* anti-ReO3 copper(I) nitride, n-type conduction: HSE06 with spin–orbit coupling Seebeck coefficient (1e+18 cm⁻³ doping, 600 K) -539 μV K⁻¹, Seebeck coefficient (1e+19 cm⁻³ doping, 600 K) -343 μV K⁻¹, Seebeck coefficient (1e+20 cm⁻³ doping, 600 K) -160 μV K⁻¹, Seebeck coefficient (1e+21 cm⁻³ doping, 600 K) -45 μV K⁻¹
* Zr$_{3}$SnO$_{8}$ (P$\bar{4}$3m, #215), valence-band holes: r²SCAN with spin–orbit coupling Seebeck coefficient (1e+18 cm⁻³ doping, 600 K) 883 μV K⁻¹, Seebeck coefficient (1e+19 cm⁻³ doping, 600 K) 685 μV K⁻¹, Seebeck coefficient (1e+20 cm⁻³ doping, 600 K) 486 μV K⁻¹, Seebeck coefficient (1e+21 cm⁻³ doping, 600 K) 287 μV K⁻¹
* AgBi$_{3}$O$_{2}$(PO$_{4}$)$_{2}$ (P1, #1), n-type conduction: HSE06 with spin–orbit coupling Seebeck coefficient (1e+18 cm⁻³ doping, 600 K) -689 μV K⁻¹, Seebeck coefficient (1e+19 cm⁻³ doping, 600 K) -491 μV K⁻¹, Seebeck coefficient (1e+20 cm⁻³ doping, 600 K) -294 μV K⁻¹, Seebeck coefficient (1e+21 cm⁻³ doping, 600 K) -111 μV K⁻¹
* CsAl(NH$_{2}$)$_{4}$ (P4/n, #85), n-type conduction: r²SCAN with spin–orbit coupling Seebeck coefficient (1e+18 cm⁻³ doping, 600 K) -469 μV K⁻¹, Seebeck coefficient (1e+19 cm⁻³ doping, 600 K) -275 μV K⁻¹, Seebeck coefficient (1e+20 cm⁻³ doping, 600 K) -107 μV K⁻¹
* Ca$_{4}$Ta$_{2}$O$_{9}$ (P$\bar{3}$c1, #165), n-type conduction: r²SCAN with spin–orbit coupling (remark: The electrons are so heavy that they may hop rather than move in bands, which the calculation assumes) Seebeck coefficient (1e+18 cm⁻³ doping, 600 K) -829 μV K⁻¹, Seebeck coefficient (1e+19 cm⁻³ doping, 600 K) -631 μV K⁻¹, Seebeck coefficient (1e+20 cm⁻³ doping, 600 K) -433 μV K⁻¹, Seebeck coefficient (1e+21 cm⁻³ doping, 600 K) -235 μV K⁻¹
* Cd$_{3}$BeO$_{4}$ (Pmn2$_{1}$, #31), valence-band holes: r²SCAN with spin–orbit coupling (remark: The undoped crystal's own electrons and holes change the coefficient by 10 μV/K or more up to 10¹⁹ per cm³ at 900 K, and the second set's often at heavier doping and lower temperature too. Those values, of which some even have their sign reversed, hang on the gap, and on giving electrons and holes the same relaxation time. r2SCAN usually makes a gap too narrow. HSE06 gives these bands a gap of 1.84 eV) Seebeck coefficient (1e+18 cm⁻³ doping, 600 K) 736 μV K⁻¹, Seebeck coefficient (1e+19 cm⁻³ doping, 600 K) 541 μV K⁻¹, Seebeck coefficient (1e+20 cm⁻³ doping, 600 K) 349 μV K⁻¹, Seebeck coefficient (1e+21 cm⁻³ doping, 600 K) 186 μV K⁻¹
* CrVO4-type thallium(III) phosphate, valence-band holes: r²SCAN with spin–orbit coupling Seebeck coefficient (1e+18 cm⁻³ doping, 600 K) 720 μV K⁻¹, Seebeck coefficient (1e+19 cm⁻³ doping, 600 K) 522 μV K⁻¹, Seebeck coefficient (1e+20 cm⁻³ doping, 600 K) 328 μV K⁻¹, Seebeck coefficient (1e+21 cm⁻³ doping, 600 K) 158 μV K⁻¹
* FeSbSe (P2$_{1}$/c, #14), valence-band holes: r²SCAN with spin–orbit coupling (remark: The undoped crystal's own electrons and holes change the coefficient by 10 μV/K or more up to 10¹⁹ per cm³ at 600 K and up to 10²⁰ at 900 K, and the second set's often at heavier doping and lower temperature too. Those values, of which some even have their sign reversed, hang on the gap, and on giving electrons and holes the same relaxation time. r2SCAN usually makes a gap too narrow) Seebeck coefficient (1e+18 cm⁻³ doping, 600 K) 212 μV K⁻¹, Seebeck coefficient (1e+19 cm⁻³ doping, 600 K) 560 μV K⁻¹, Seebeck coefficient (1e+20 cm⁻³ doping, 600 K) 388 μV K⁻¹, Seebeck coefficient (1e+21 cm⁻³ doping, 600 K) 198 μV K⁻¹